crystal	symmetry	method	result
HoNbO4	C2/c	r2SCAN meta-GGA	rms displacement at 298 K (O, a) 0.083 Å; rms displacement at 298 K (O, b) 0.080 Å; rms displacement at 298 K (O, c) 0.083 Å
Ba2MnTeSe2	Pnma	r2SCAN+rVV10	rms displacement at 298 K (Te, a) 0.112 Å; rms displacement at 298 K (Te, b) 0.096 Å; rms displacement at 298 K (Te, c) 0.113 Å; rms displacement at 298 K (Se, a) 0.107 Å; rms displacement at 298 K (Se, b) 0.114 Å; rms displacement at 298 K (Se, c) 0.105 Å